With r²SCAN+U+rVV10, we obtain for KAgMnBr<sub>4</sub> [P2<sub>1</sub>/m] a conduction-band density-of-states effective mass of 0.37 mₑ, a N<sub>c</sub> at 300 K of 5.6e+18 cm⁻³, a separation between the lowest conduction band and the next one of the same spin of 0.59 eV, a m<sub>h</sub>* of 1.9 mₑ, a hole density-of-states effective mass of 6.8 mₑ and a VB effective density of states at 300 K of 4.4e+20 cm⁻³.
With r²SCAN with HSE06 band edges, we obtain for the point defect Sb<sub>Ge</sub> in Ag<sub>2</sub>BeGeS<sub>4</sub> [I-4] (at the allowed chemical potentials that minimize its formation energy) a formation energy at the VBM for charge state +1 of -0.17 eV, a formation energy at the VBM for charge state 0 of 1.20 eV and a formation energy at the VBM for charge state -1 of 2.84 eV.
Calculations on Ca<sub>4</sub>Cu<sub>3</sub>NiV<sub>4</sub>O<sub>16</sub>(OH)<sub>4</sub> [P-1] with r2SCAN yield a rigidity modulus of 27 GPa and a Young's modulus E of 74 GPa.
With r²SCAN with spin–orbit coupling, we obtain for hole carriers in lithium oxide [P4<sub>2</sub>/mnm] a thermoelectric power at 900 K and a carrier density of 1e+18 cm⁻³ of 781 μV/K, a thermoelectric power at 900 K and a carrier density of 1e+19 cm⁻³ of 583 μV/K, a thermoelectric power at 900 K and a carrier density of 1e+20 cm⁻³ of 386 μV/K and a thermoelectric power at 900 K and a carrier density of 1e+21 cm⁻³ of 204 μV/K.
With r²SCAN+U, we obtain for FeV(PO<sub>4</sub>)<sub>2</sub>F<sub>2</sub> [P-1] an electric field gradient (EFG) V<sub>zz</sub> at iron nuclei of 9.84 ×10²¹ V/m², a η of the EFG at Fe of 0.19, an electric field gradient (EFG) V<sub>zz</sub> at vanadium nuclei of 6.85 ×10²¹ V/m², a η of the EFG at V of 0.24, a magnitude of the V quadrupole coupling constant of 8.61 MHz and a highest pure quadrupole resonance frequency of vanadium of 1.83 MHz.
Calculations on platinum disulfide [Fd-3m] with r²SCAN+rVV10, without spin-orbit coupling, over all directions yield a conduction-band effective mass of 0.50 mₑ.
Calculations on Sb<sub>2</sub>SeS<sub>2</sub> [R-3m] with r²SCAN+rVV10 yield a Bader volume averaged over Sb sites of 21.1 Å^3, a Bader volume averaged over Se sites of 26.9 Å^3 and a Bader volume averaged over S sites of 28.7 Å^3.
With r2SCAN, we obtain for SrIr<sub>3</sub>Si<sub>2</sub> [Imma] a ΔE<sub>f</sub> of -0.84 eV atom⁻¹.